{"compound": "TiSc2N3", "space_group": "P-3m1", "method": "linear response in PBEsol", "electron-phonon coupling λ": 0.34}
{"compound": "CaPdH2", "space_group": "P4/mmm", "method": "linear response in PBEsol", "electron-phonon coupling λ": 0.36}
{"compound": "InRh4As3", "space_group": "Imm2", "method": "linear response in r²SCAN", "electron-phonon coupling λ": 0.32}
{"compound": "SnAuNa", "space_group": "Pnma", "method": "linear response in r²SCAN", "electron-phonon coupling λ": 0.34}
{"compound": "Ti4CN3", "space_group": "Pm-3m", "method": "linear response in PBEsol", "electron-phonon coupling λ": 0.52}
{"compound": "TcTi4", "space_group": "I4/m", "method": "linear response in r²SCAN", "electron-phonon coupling λ": 0.82}
{"compound": "ReMo4P5", "space_group": "P-6m2", "method": "linear response in r²SCAN", "electron-phonon coupling λ": 0.41}
{"compound": "CuLaSiH", "space_group": "P3m1", "method": "linear response in PBEsol", "electron-phonon coupling λ": 0.46}